Rb₂Be₂O₃ (space group R3̄c, #167); r2SCAN+rVV10; volume of the unit cell (hexagonal axes, Z = 6) 646.8 Å³; volume per atom 15.40 Å³
RuCu3Ni5 (space group Imm2); MACE-MPA-0 (machine-learned potential); volume of the unit cell 209.6 Å³; number of formula units Z 2
LiBaAs (space group P6̄m2, #187); PBEsol; volume of the unit cell 79.46 Å³; number of atoms in the cell 3
palladium monotelluride (PdTe) (space group R3̄m, #166); PBE+D3(BJ); volume of the unit cell (hexagonal axes) 263.7 Å³; number of atoms in the cell 12; volume per atom 21.97 Å³
Ba₂La₂O₅ (space group P4/mmm, #123); MACE-MPA-0 (machine-learned potential); volume of the unit cell (9 atoms) 187.0 Å³
Ni₃Fe (space group P4/nmm, #129); PET-OMat-S (machine-learned potential); volume of the unit cell 87.89 Å³; number of atoms in the cell 8
iron platinum (FePt) (space group Pm3̄m, #221); PBEsol (remark: not the ground state); volume of the unit cell 27.53 Å³; number of formula units Z 1
Bi₆Po₂Te₄Se₃ (space group C2/m, #12); rev-vdW-DF2; volume of the unit cell (30 atoms) 999.6 Å³
C₄H₁₂F₄O₂Se₂Sn₂ (space group P1̄, #2); vdW-DF3-opt1; volume of the unit cell (26 atoms) 298.9 Å³
corundum-type indium oxide; SevenNet-0+D3(BJ) (machine-learned potential); volume of the unit cell (hexagonal axes) 391.5 Å³; number of formula units Z 6
silicon (Si) (space group Pm3̄m, #221); r2SCAN+D4; volume of the unit cell 15.92 Å³; number of atoms in the cell 1
V₃Te₄ (space group P6₃/m, #176); PBEsol; volume of the unit cell 312.0 Å³; number of atoms in the cell 14
perovskite NdTiO₂N; r2SCAN; volume of the unit cell (20 atoms) 238.6 Å³
hexagonal Li3Sb (space group P63/mmc); r2SCAN; volume of the unit cell (8 atoms) 157.6 Å³
InGa3Sb3As7 (space group R3m); PET-MAD-S 1.6 (machine-learned potential); volume of the unit cell (hexagonal axes, 42 atoms) 1218 Å³
tellurium (Te) (space group P3₁21, #152); LDA; volume of the unit cell (3 atoms) 93.93 Å³